Simulation summary

Compound; Symmetry; Functional; Result
Al4Ra; I4/mmm; DFT-r2SCAN; "phonon-limited resistivity at 300 K along the best direction 18.70 μΩ cm; ratio of the highest to the lowest resistivity by direction 4.18; phonon-limited resistivity at 77 K by Ziman's formula in r2SCAN 3.89 μΩ cm; rise of the phonon-limited resistivity with temperature at 300 K in r2SCAN 0.369 % per K; Drude lifetime of the electrons at 300 K in r2SCAN 14.2 fs; plasma energy in r2SCAN 3.70 eV"
Ir2KAs2; I4/mmm; DFT-PBEsol; "phonon-limited resistivity at 300 K along the best direction 23.82 μΩ cm; ratio of the highest to the lowest resistivity by direction 4.24; phonon-limited resistivity at 77 K by Ziman's formula 5.93 μΩ cm; rise of the phonon-limited resistivity with temperature at 300 K 0.35 % per K; Drude lifetime of the electrons at 300 K 13.1 fs; plasma energy in PBEsol 3.42 eV"
Ru2YbP2; I4/mmm; DFT-PBEsol; "phonon-limited resistivity at 300 K along the best direction 7.05 μΩ cm; ratio of the highest to the lowest resistivity by direction 1.99; phonon-limited resistivity at 77 K by Ziman's formula 1.30 μΩ cm; rise of the phonon-limited resistivity with temperature at 300 K 0.39 % per K; Drude lifetime of the electrons at 300 K 30.5 fs; plasma energy in PBEsol 3.90 eV"
PdKH2; Cmcm; DFT-r2SCAN; phonon-limited resistivity at 300 K along the best direction 24.59 μΩ cm
LaLiI2; P-6m2; DFT-PBEsol; "phonon-limited resistivity at 300 K along the best direction 35.44 μΩ cm; ratio of the highest to the lowest resistivity by direction 58.30; phonon-limited resistivity at 77 K by Ziman's formula 10.99 μΩ cm; rise of the phonon-limited resistivity with temperature at 300 K 0.344 % per K; Drude lifetime of the electrons at 300 K 26.8 fs; plasma energy in PBEsol 1.86 eV"
Y2MgSbPo2; P-3m1; DFT-PBEsol; "phonon-limited resistivity at 300 K along the best direction 30.26 μΩ cm; ratio of the highest to the lowest resistivity by direction 1.46; phonon-limited resistivity at 77 K by Ziman's formula 6.52 μΩ cm; rise of the phonon-limited resistivity with temperature at 300 K 0.35 % per K; Drude lifetime of the electrons at 300 K 18.1 fs; plasma energy in PBEsol 2.83 eV"
Zn2Pt; P4/mmm; DFT-PBEsol; "phonon-limited resistivity at 300 K along the best direction 4.14 μΩ cm; ratio of the highest to the lowest resistivity by direction 2.15; phonon-limited resistivity at 77 K by Ziman's formula 0.98 μΩ cm; rise of the phonon-limited resistivity with temperature at 300 K 0.35 % per K; Drude lifetime of the electrons at 300 K 17.4 fs; plasma energy in PBEsol 7.47 eV"
Hf3CdB4; P-6m2; DFT-r2SCAN; "phonon-limited resistivity at 300 K along the best direction 9.25 μΩ cm; ratio of the highest to the lowest resistivity by direction 6.83; phonon-limited resistivity at 77 K by Ziman's formula in r2SCAN 1.99 μΩ cm; rise of the phonon-limited resistivity with temperature at 300 K in r2SCAN 0.396 % per K; Drude lifetime of the electrons at 300 K in r2SCAN 20.6 fs; plasma energy in r2SCAN 4.29 eV"
PdLi; P-6m2; DFT-r2SCAN; phonon-limited resistivity at 300 K along the best direction 2.24 μΩ cm
HgHf2; I4/mmm; DFT-PBEsol; "phonon-limited resistivity at 300 K along the best direction 50.73 μΩ cm; ratio of the highest to the lowest resistivity by direction 1.24; phonon-limited resistivity at 77 K by Ziman's formula 11.66 μΩ cm; rise of the phonon-limited resistivity with temperature at 300 K 0.343 % per K; Drude lifetime of the electrons at 300 K 5.3 fs; plasma energy in PBEsol 4.14 eV"
TiInS2; R-3m; DFT-PBEsol; "phonon-limited resistivity at 300 K along the best direction 35.78 μΩ cm; ratio of the highest to the lowest resistivity by direction 1.70; phonon-limited resistivity at 77 K by Ziman's formula 8.12 μΩ cm; rise of the phonon-limited resistivity with temperature at 300 K 0.36 % per K; Drude lifetime of the electrons at 300 K 5.3 fs; plasma energy in PBEsol 4.70 eV"
SnZrTe; P4/nmm; DFT-PBEsol; "phonon-limited resistivity at 300 K along the best direction 21.24 μΩ cm; ratio of the highest to the lowest resistivity by direction 7.55; phonon-limited resistivity at 77 K by Ziman's formula 4.84 μΩ cm; rise of the phonon-limited resistivity with temperature at 300 K 0.36 % per K; Drude lifetime of the electrons at 300 K 29.0 fs; plasma energy in PBEsol 2.38 eV"